DFT (r2SCAN) run on InNi2P (Pmmn) finished: mean Ni Bader volume = 12.0 Å³, mean In Bader volume = 18.9 Å³, mean P Bader volume = 14.8 Å³
r²SCAN+rVV10 run on ordered RuTe0.5Se1.5 (Pm) finished: bulk modulus B = 48 GPa
r²SCAN shifted to the HSE06 gap + SOC run on Na2BiSbS4 (P2/m) finished: calculated absorption edge offset above Eg = 0.36 eV, direct-transition absorption onset at α = 10 × 10⁴ cm⁻¹ = 2.14 eV, direct absorption coefficient at 589 nm = 8.3 per μm, limiting efficiency of a 0.5-micrometre-thick solar cell based on the direct absorption spectrum = 21.6 %
DFT (r2SCAN) run on Bi2In2Au7Ag (C2/m) finished: CIELAB lightness = 92, CIE 1976 a* coordinate = -2, CIE b* = 7, C*ab = 7
r²SCAN+U run on NiBi2GeO6 (R3) finished: 15 component of the elastic stiffness tensor in Voigt notation = 6.1 GPa
DFT (r2SCAN) run on Zn3V12Si (Pmmm) finished: vanadium 3d density of states at the Fermi energy per eV per vanadium atom = 1.24, zinc 3d density of states at the Fermi energy per eV per zinc atom = 0.040, silicon 3p density of states at the Fermi energy per eV per silicon atom = 0.17
SevenNet-l3i5 (machine-learned potential) run on rhombohedral elemental antimony (R-3m) finished: lowest ω_opt(Γ) (< 0 if imaginary) = 94.80 cm-1
r²SCAN+U run on Ni2SrTeO6 (R3), calculated at 600 K finished: phonon thermal conductivity in the a direction inside one 100 nm grain = 2.1 W m-1 K-1, intragrain lattice thermal conductivity along b for a grain size of 100 nm = 2.1 W m-1 K-1, κL ∥ c (within one 100 nm grain) = 1.6 W m-1 K-1